With r2SCAN+rVV10, we obtain for monoclinic F₆HfIn₂ (C2/m) a mean Bader charge (In) of 0.93 e, a mean Bader charge (Hf) of 2.90 e and a mean Bader charge (F) of -0.79 e.

Calculations on Ba6N3Se (P21/m) with r2SCAN+rVV10 yield a mean Bader charge (Ba) of 1.14 e, a mean Bader charge (N) of -1.81 e and a mean Bader charge (Se) of -1.45 e.

Calculations on Nb4GaSb2 (I4/mcm) with r²SCAN yield a mean Bader charge (Nb) of 0.68 e, a mean Bader charge (Ga) of -0.87 e and a mean Bader charge (Sb) of -0.93 e.

Calculations on RbMgPO4 (Pnma) with r²SCAN yield a mean Bader charge (Rb) of 0.89 e, a mean Bader charge (Mg) of 1.77 e, a mean Bader charge (P) of 3.90 e and a mean Bader charge (O) of -1.64 e.

With r²SCAN, we obtain for Zr2PtCu (Amm2) a mean Bader charge (Zr) of 1.60 e, a mean Bader charge (Pt) of -2.03 e and a mean Bader charge (Cu) of -1.16 e.

Calculations on cubic F₆Fr₂HgNa (Fm-3m) with r²SCAN yield a mean Bader charge (Fr) of 0.94 e, a mean Bader charge (Na) of 0.91 e, a mean Bader charge (Hg) of 1.52 e and a mean Bader charge (F) of -0.72 e.

Calculations on tetragonal IrRuSi₂Sr₂ (P-4m2) with r²SCAN yield a mean Bader charge (Sr) of 1.25 e, a mean Bader charge (Ru) of -0.92 e, a mean Bader charge (Ir) of -1.78 e and a mean Bader charge (Si) of 0.10 e.

With r²SCAN, we obtain for tetragonal CuGa₃Ni₁₂ (P4/mmm) a mean Bader charge (Ni) of -0.12 e, a mean Bader charge (Cu) of 0.04 e and a mean Bader charge (Ga) of 0.46 e.

With r2SCAN+U, we obtain for rhombohedral Mg₂O₆TaV (R3) a mean Bader charge (Mg) of 1.76 e, a mean Bader charge (Ta) of 3.00 e, a mean Bader charge (V) of 1.98 e and a mean Bader charge (O) of -1.42 e.

Calculations on rhombohedral ordered Zr₀.₅Ti₀.₅N (R-3m) with r²SCAN yield a mean Bader charge (Zr) of 1.98 e, a mean Bader charge (Ti) of 1.82 e and a mean Bader charge (N) of -1.90 e.

With r2SCAN+U, we obtain for monoclinic Cl₂Co₃O₁₀Se₄ (C2/m) a mean Bader charge (Co) of 1.42 e, a mean Bader charge (Se) of 2.10 e, a mean Bader charge (Cl) of -0.67 e and a mean Bader charge (O) of -1.13 e.

Calculations on orthorhombic Pa₂Se₇Y₂ (Imm2) with r²SCAN yield a mean Bader charge (Y) of 1.94 e, a mean Bader charge (Pa) of 2.10 e and a mean Bader charge (Se) of -1.15 e.

With r²SCAN, we obtain for monoclinic CFe₂La₂Sn₂ (C2/m) a mean Bader charge (La) of 1.53 e, a mean Bader charge (Fe) of 0.09 e, a mean Bader charge (Sn) of -0.89 e and a mean Bader charge (C) of -1.47 e.

With r2SCAN+rVV10, we obtain for monoclinic C₂H₉BKN (P2₁/c) a mean Bader charge (K) of 0.85 e, a mean Bader charge (B) of 1.93 e, a mean Bader charge (C) of 0.35 e, a mean Bader charge (N) of -1.42 e and a mean Bader charge (H) of -0.23 e.

With r²SCAN, we obtain for monoclinic AuFe₂Pd₆ (C2/m) a mean Bader charge (Fe) of 0.85 e, a mean Bader charge (Pd) of -0.22 e and a mean Bader charge (Au) of -0.40 e.

With r²SCAN, we obtain for TiAgAl2 (P4/mmm) a mean Bader charge (Ti) of 0.78 e, a mean Bader charge (Ag) of -0.85 e and a mean Bader charge (Al) of 0.03 e.